Calculated properties

crystal	symmetry	theory	total magnetic moment [μB per formula unit]
CuZn2AlSe4	I-42m	r2SCAN+rVV10	0.00